DFT results

Calculations on monoclinic Ca$_5$Co$_2$N$_6$ (C2/c) with DFT-r2SCAN yield a formation energy per atom of -0.7 eV atom⁻¹.
Calculations on MgCoSn2V3(PO4)6 (P1) with r2SCAN+U shifted to the HSE06 gap yield a refractive index at 589 nm nearly normal to the ab plane of 1.67, an index of refraction at 14° to the b-axis for a wavelength of 589 nm of 1.83 and an index of refraction at 41° to the a-axis for a wavelength of 589 nm of 2.02.
With r2SCAN+U, we obtain for Sr5Ca3Mn7TiO24 (Cm) a net magnetic moment μ of 0.1 μ_B/atom.
With EAM (force field), we obtain for cubic MgZrFe$_4$ (F$\bar{4}$3m) (remark: without LO-TO splitting) a highest optical phonon frequency at Γ of 376 cm-1.
Calculations on Sc4Pd3Ga (R-3m) with DFT-r2SCAN yield a Re(ε) at 633 nm of -3.0 and an absorptive part ε$_2$ of the complex permittivity for 633 nm light of 7.7.
Calculations on Ba2ScO4 (I4/mmm) with DFT-r2SCAN yield a ρλ along the worst axis of 50.9 ×10⁻¹⁶ Ω m² and a spin polarisation of the current of -100 %.
With r2SCAN with HSE06 band edges, we obtain for the P$_{\mathrm{i}}$ defect in chalcopyrite Ga$_2$AsP (in the growth that favours it most) a formation energy (charge +1, Fermi level at VBM) of 2.79 eV, a formation energy (charge 0, Fermi level at VBM) of 3.59 eV and a formation energy (charge -1, Fermi level at VBM) of 4.57 eV.
Calculations on hexagonal ScSnN (P$\bar{6}$m2) with HSE12s yield a density of states N(E) averaged over approximately E$_F$ ± 0.2 eV of 0.214 states/eV per atom.
Calculations on holes in tetragonal MgAs$_4$ (P4$_1$2$_1$2) with HSE06 + SOC yield a thermoelectric power at 900 K and a carrier density of 1e+18 cm⁻³ of 742 μV/K, a thermoelectric power at 900 K and a carrier density of 1e+19 cm⁻³ of 547 μV/K, a thermoelectric power at 900 K and a carrier density of 1e+20 cm⁻³ of 350 μV/K and a thermoelectric power at 900 K and a carrier density of 1e+21 cm⁻³ of 156 μV/K.
Calculations on Ag2HgSiSe3S (Cm) with DFT-r2SCAN yield a r2SCAN electronic dielectric constant of 8.11.
With DFT-r2SCAN, we obtain for MgCu4In (F-43m) (remark: metallic, and in good metals electrons carry most of the heat) a κ$_e$ (Wiedemann–Franz, 300 K) of 82 W/(m K), a bulk-to-shear modulus ratio of 3.01, a compressional wave velocity of 4.63 km s⁻¹, a transverse elastic wave velocity v$_t$ of 2.22 km s⁻¹, a Debye-averaged speed of sound of 2.50 km s⁻¹, a Debye temperature θ$_D$ of 307 K and a minimal lattice thermal conductivity (k$_{min}$) of 0.86 W/(m K).
With DFT-r2SCAN, we obtain for Ca4SiP4 (P42/nmc) an electric field gradient V$_{zz}$ at P of 6.29 ×10²¹ V/m² and an EFG asymmetry (P) of 0.52.
With r2SCAN+rVV10, we obtain for VSI (P21/m) a vanadium 3d density of states at the Fermi energy per eV per vanadium atom of 0.46, a sulfur 3p density of states at the Fermi energy per eV per sulfur atom of 0.13 and an iodine 5p density of states at the Fermi energy per eV per iodine atom of 0.20.
With DFT-r2SCAN, we obtain for Sr3CaCu2O6 (Cm) (at 300 K) an upper cut-off frequency enclosing 50% of the integrated spectral thermal conductivity κ(ω) for 100 nm grains of 89 cm-1 and an upper cut-off frequency enclosing 90% of the integrated spectral thermal conductivity κ(ω) for 100 nm grains of 226 cm-1.
With DFT-HSE06, we obtain for the neutral Te$_{\mathrm{i}}$ defect in rhombohedral Cd$_3$ZnSTe$_3$ (R3m) (32-atom cell) a largest host-atom relaxation distance of 1.224 Å.
Calculations on orthorhombic InNbO$_4$ (Cmcm) with DFT-r2SCAN yield a mean Bader effective charge Q$_B$ of In of 2.05 e, a mean Bader effective charge Q$_B$ of Nb of 2.72 e and a mean Bader effective charge Q$_B$ of O of -1.19 e.